DFT results

F$_{7}$FeNi$_{2}$ (space group C222$_{1}$)
functional: r²SCAN+U
cell volume V (40 atoms): 454.4 Å³

Ag$_{2}$Al$_{5}$Co$_{2}$Rh (space group Amm2)
functional: DFT-r2SCAN
cell volume V: 287.6 Å³
number of atoms in the cell: 20